Computed values

Cu3VO3 (P-3, no. 147) by r2SCAN+U → unit cell volume (70 atoms) 745.5 Å³, volume per atom 10.65 Å³
Sc2TaNbO8 (P2, no. 3) by PBEsol → unit cell volume 138.9 Å³, number of atoms in the cell 12
LaPtSbO6 (P-31m, no. 162) by PBEsol → cell volume (Z = 2) 252.2 Å³
CrTa2Re2O15 (P-1, no. 2) by r2SCAN+rVV10 → cell volume V 525.2 Å³, number of formula units Z 2
Fe3O4 (ferroferric oxide) (Imma, no. 74) by r2SCAN+U → unit cell volume 300.7 Å³, number of atoms in the cell 28
B2PAs (I-42d, no. 122) by r2SCAN → unit cell volume 201.9 Å³, number of atoms in the cell 16
Ti2HfC (P63/mmc, no. 194) by OFR2 → unit cell volume 120.7 Å³, number of formula units Z 2
ZnMgO2 (P4/nmm, no. 129) by PBE (remark: doubtful) → unit-cell volume 117.9 Å³, number of atoms in the cell 8
TaSbO5 (I4mm, no. 107) by PBE → conventional cell volume 267.4 Å³, number of atoms in the cell 14
CsGdSeS (P2/m) by r2SCAN → unit cell volume (Z = 2) 253.2 Å³, volume per atom 31.65 Å³
Ti5Si2Sb2 (Cmce, no. 64) by r2SCAN → volume of the unit cell (Z = 4) 629.3 Å³
Gd3RbTl2S6 (C2/m, no. 12) by HSE06 → unit cell volume (Z = 2) 656.2 Å³, volume per atom 27.34 Å³